DFT results

* LiMgBr3 in C2/m: r²SCAN+rVV10 zz component of the Li electric-field-gradient tensor in its principal axis system 0.037 ×10²¹ V/m², (V_xx − V_yy)/V_zz at the Li site 0.20, modulus of the lithium nuclear quadrupole coupling e²Qq/h 0.036 MHz, highest-frequency Li NQR line 0.018 MHz, zz component of the Mg electric-field-gradient tensor in its principal axis system 0.34 ×10²¹ V/m², (V_xx − V_yy)/V_zz at the Mg site 0.20
* La2Ni4In5 in Fmmm: r²SCAN zz component of the La electric-field-gradient tensor in its principal axis system -9.80 ×10²¹ V/m², (V_xx − V_yy)/V_zz at the La site 0.31, modulus of the lanthanum nuclear quadrupole coupling e²Qq/h 48.8 MHz, highest-frequency La NQR line 10.4 MHz, zz component of the Ni electric-field-gradient tensor in its principal axis system -3.28 ×10²¹ V/m², (V_xx − V_yy)/V_zz at the Ni site 0.49
* alpha-PuSi2: r²SCAN zz component of the Si electric-field-gradient tensor in its principal axis system -2.42 ×10²¹ V/m², (V_xx − V_yy)/V_zz at the Si site 0.10
* Zr2TaMo in P4mm: r²SCAN zz component of the Ta electric-field-gradient tensor in its principal axis system 13.7 ×10²¹ V/m², (V_xx − V_yy)/V_zz at the Ta site 0.00, modulus of the tantalum nuclear quadrupole coupling e²Qq/h 1053 MHz, highest-frequency Ta NQR line 226 MHz, zz component of the Mo electric-field-gradient tensor in its principal axis system 4.81 ×10²¹ V/m², (V_xx − V_yy)/V_zz at the Mo site 0.00
* Rb3UF8 in I4/mmm: r²SCAN+U zz component of the F electric-field-gradient tensor in its principal axis system 6.10 ×10²¹ V/m², (V_xx − V_yy)/V_zz at the F site 0.13
* TlIn2Br4 in C2/m: r²SCAN+rVV10 zz component of the Tl electric-field-gradient tensor in its principal axis system -11.9 ×10²¹ V/m², (V_xx − V_yy)/V_zz at the Tl site 0.21
* KNa2BN2 in I4/mmm: r²SCAN zz component of the N electric-field-gradient tensor in its principal axis system -0.99 ×10²¹ V/m², (V_xx − V_yy)/V_zz at the N site 0.00, modulus of the nitrogen nuclear quadrupole coupling e²Qq/h 0.490 MHz, highest-frequency N NQR line 0.368 MHz
* Cr2SnTe4 in Fd-3m: r²SCAN+rVV10 zz component of the Cr electric-field-gradient tensor in its principal axis system -1.08 ×10²¹ V/m², (V_xx − V_yy)/V_zz at the Cr site 0.00, modulus of the chromium nuclear quadrupole coupling e²Qq/h 3.91 MHz, highest-frequency Cr NQR line 1.95 MHz, zz component of the Sn electric-field-gradient tensor in its principal axis system 0.00 ×10²¹ V/m², zz component of the Te electric-field-gradient tensor in its principal axis system 25.9 ×10²¹ V/m²
* MgZn2-type Mo2Ni3Si: r²SCAN zz component of the Mo electric-field-gradient tensor in its principal axis system -6.43 ×10²¹ V/m², (V_xx − V_yy)/V_zz at the Mo site 0.00, modulus of the molybdenum nuclear quadrupole coupling e²Qq/h 3.42 MHz, highest-frequency Mo NQR line 1.03 MHz, zz component of the Ni electric-field-gradient tensor in its principal axis system 1.38 ×10²¹ V/m², (V_xx − V_yy)/V_zz at the Ni site 0.62
* YCu2B2C in I4/mmm: r²SCAN zz component of the B electric-field-gradient tensor in its principal axis system -1.78 ×10²¹ V/m², (V_xx − V_yy)/V_zz at the B site 0.00, modulus of the boron nuclear quadrupole coupling e²Qq/h 1.74 MHz, highest-frequency B NQR line 0.872 MHz, zz component of the C electric-field-gradient tensor in its principal axis system -3.38 ×10²¹ V/m², (V_xx − V_yy)/V_zz at the C site 0.00
* NiAlSi in R-3m: r²SCAN zz component of the Al electric-field-gradient tensor in its principal axis system -0.93 ×10²¹ V/m², (V_xx − V_yy)/V_zz at the Al site 0.00, modulus of the aluminum nuclear quadrupole coupling e²Qq/h 3.30 MHz, highest-frequency Al NQR line 0.990 MHz, zz component of the Si electric-field-gradient tensor in its principal axis system 0.32 ×10²¹ V/m², (V_xx − V_yy)/V_zz at the Si site 0.00
* Cs2SnS2 in P21/c: r²SCAN+rVV10 zz component of the Sn electric-field-gradient tensor in its principal axis system -18.6 ×10²¹ V/m², (V_xx − V_yy)/V_zz at the Sn site 0.58
* Y12Ni5Al in Immm: r²SCAN zz component of the Al electric-field-gradient tensor in its principal axis system 0.67 ×10²¹ V/m², (V_xx − V_yy)/V_zz at the Al site 0.29, modulus of the aluminum nuclear quadrupole coupling e²Qq/h 2.39 MHz, highest-frequency Al NQR line 0.706 MHz
* Sr2Bi2O5 in P2_1/c: r²SCAN zz component of the Sr electric-field-gradient tensor in its principal axis system -6.15 ×10²¹ V/m², (V_xx − V_yy)/V_zz at the Sr site 0.29, modulus of the strontium nuclear quadrupole coupling e²Qq/h 45.3 MHz, highest-frequency Sr NQR line 7.50 MHz, zz component of the Bi electric-field-gradient tensor in its principal axis system -64.1 ×10²¹ V/m², (V_xx − V_yy)/V_zz at the Bi site 0.60
* Mg3Rh2PtIn3 in P-62m: r²SCAN zz component of the Mg electric-field-gradient tensor in its principal axis system -1.31 ×10²¹ V/m², (V_xx − V_yy)/V_zz at the Mg site 0.36, modulus of the magnesium nuclear quadrupole coupling e²Qq/h 6.29 MHz, highest-frequency Mg NQR line 1.84 MHz, zz component of the Rh electric-field-gradient tensor in its principal axis system 2.13 ×10²¹ V/m², (V_xx − V_yy)/V_zz at the Rh site 0.00
* CaMn2Bi2 in P-3m1: r²SCAN+rVV10 zz component of the Ca electric-field-gradient tensor in its principal axis system -0.119 ×10²¹ V/m², (V_xx − V_yy)/V_zz at the Ca site 0.00, modulus of the calcium nuclear quadrupole coupling e²Qq/h 0.118 MHz, highest-frequency Ca NQR line 0.025 MHz, zz component of the Mn electric-field-gradient tensor in its principal axis system -1.21 ×10²¹ V/m², (V_xx − V_yy)/V_zz at the Mn site 0.00
* La2Ni4PdAs3 in P-4m2: r²SCAN zz component of the La electric-field-gradient tensor in its principal axis system 0.29 ×10²¹ V/m², (V_xx − V_yy)/V_zz at the La site 0.58, modulus of the lanthanum nuclear quadrupole coupling e²Qq/h 1.44 MHz, highest-frequency La NQR line 0.297 MHz
* Tl3Bi2PuS6 in C2/m: r²SCAN+rVV10 zz component of the Bi electric-field-gradient tensor in its principal axis system -2.32 ×10²¹ V/m², (V_xx − V_yy)/V_zz at the Bi site 0.05, modulus of the bismuth nuclear quadrupole coupling e²Qq/h 23.7 MHz, highest-frequency Bi NQR line 3.94 MHz
* La5Nb2O12 in C2/m: r²SCAN zz component of the Nb electric-field-gradient tensor in its principal axis system -7.97 ×10²¹ V/m², (V_xx − V_yy)/V_zz at the Nb site 0.29, modulus of the niobium nuclear quadrupole coupling e²Qq/h 61.7 MHz, highest-frequency Nb NQR line 10.2 MHz
* V4ZnC2Sb in P-6m2: r²SCAN zz component of the Zn electric-field-gradient tensor in its principal axis system -7.63 ×10²¹ V/m², (V_xx − V_yy)/V_zz at the Zn site 0.04, modulus of the zinc nuclear quadrupole coupling e²Qq/h 22.5 MHz, highest-frequency Zn NQR line 6.75 MHz, zz component of the C electric-field-gradient tensor in its principal axis system 0.26 ×10²¹ V/m², (V_xx − V_yy)/V_zz at the C site 0.18
* KCaSiO3(OH) in P21: r²SCAN zz component of the Si electric-field-gradient tensor in its principal axis system 3.64 ×10²¹ V/m², (V_xx − V_yy)/V_zz at the Si site 0.35
* Ba3NF3 in P2_1/m: r²SCAN zz component of the N electric-field-gradient tensor in its principal axis system 1.60 ×10²¹ V/m², (V_xx − V_yy)/V_zz at the N site 0.22, modulus of the nitrogen nuclear quadrupole coupling e²Qq/h 0.789 MHz, highest-frequency N NQR line 0.635 MHz
* VSiO3 in C2/c: r²SCAN+U zz component of the Si electric-field-gradient tensor in its principal axis system -4.05 ×10²¹ V/m², (V_xx − V_yy)/V_zz at the Si site 0.46
* K2CaCu2Br6 in C2/m: r²SCAN+rVV10 zz component of the K electric-field-gradient tensor in its principal axis system -0.65 ×10²¹ V/m², (V_xx − V_yy)/V_zz at the K site 0.33, modulus of the potassium nuclear quadrupole coupling e²Qq/h 0.951 MHz, highest-frequency K NQR line 0.484 MHz, zz component of the Ca electric-field-gradient tensor in its principal axis system -0.81 ×10²¹ V/m², (V_xx − V_yy)/V_zz at the Ca site 0.93
* V3GaC in Cmcm: r²SCAN zz component of the Ga electric-field-gradient tensor in its principal axis system 6.49 ×10²¹ V/m², (V_xx − V_yy)/V_zz at the Ga site 0.67, modulus of the gallium nuclear quadrupole coupling e²Qq/h 26.8 MHz, highest-frequency Ga NQR line 14.4 MHz, zz component of the C electric-field-gradient tensor in its principal axis system 0.17 ×10²¹ V/m², (V_xx − V_yy)/V_zz at the C site 0.83
* Sr3BO5 in I4/mcm: r²SCAN zz component of the B electric-field-gradient tensor in its principal axis system -0.13 ×10²¹ V/m², (V_xx − V_yy)/V_zz at the B site 0.00, modulus of the boron nuclear quadrupole coupling e²Qq/h 0.131 MHz, highest-frequency B NQR line 0.066 MHz
* UIrGe in Pnma: r²SCAN zz component of the Ge electric-field-gradient tensor in its principal axis system 6.61 ×10²¹ V/m², (V_xx − V_yy)/V_zz at the Ge site 0.08, modulus of the germanium nuclear quadrupole coupling e²Qq/h 31.3 MHz, highest-frequency Ge NQR line 5.22 MHz
* Y4C2Te in R-3m: r²SCAN+rVV10 zz component of the C electric-field-gradient tensor in its principal axis system 0.45 ×10²¹ V/m², (V_xx − V_yy)/V_zz at the C site 0.00, zz component of the Te electric-field-gradient tensor in its principal axis system 12.7 ×10²¹ V/m², (V_xx − V_yy)/V_zz at the Te site 0.00
* Ba2In3Al4Sn in P-4m2: r²SCAN zz component of the Ba electric-field-gradient tensor in its principal axis system 2.84 ×10²¹ V/m², (V_xx − V_yy)/V_zz at the Ba site 0.36, modulus of the barium nuclear quadrupole coupling e²Qq/h 16.2 MHz, highest-frequency Ba NQR line 8.27 MHz, zz component of the Sn electric-field-gradient tensor in its principal axis system -14.5 ×10²¹ V/m², (V_xx − V_yy)/V_zz at the Sn site 0.00
* Tl2AgBr2Cl2 in Pmm2: r²SCAN+rVV10 zz component of the Ag electric-field-gradient tensor in its principal axis system 6.52 ×10²¹ V/m², (V_xx − V_yy)/V_zz at the Ag site 0.02, zz component of the Br electric-field-gradient tensor in its principal axis system 31.6 ×10²¹ V/m², (V_xx − V_yy)/V_zz at the Br site 0.01, modulus of the bromine nuclear quadrupole coupling e²Qq/h 236 MHz, highest-frequency Br NQR line 118 MHz
* Ca2Cu4InSn3 in P-4m2: r²SCAN zz component of the Ca electric-field-gradient tensor in its principal axis system 0.95 ×10²¹ V/m², (V_xx − V_yy)/V_zz at the Ca site 0.32, modulus of the calcium nuclear quadrupole coupling e²Qq/h 0.938 MHz, highest-frequency Ca NQR line 0.199 MHz, zz component of the In electric-field-gradient tensor in its principal axis system -7.35 ×10²¹ V/m², (V_xx − V_yy)/V_zz at the In site 0.00
* Sr3AlSn2 in Pnma: r²SCAN zz component of the Al electric-field-gradient tensor in its principal axis system 0.71 ×10²¹ V/m², (V_xx − V_yy)/V_zz at the Al site 0.40, modulus of the aluminum nuclear quadrupole coupling e²Qq/h 2.52 MHz, highest-frequency Al NQR line 0.735 MHz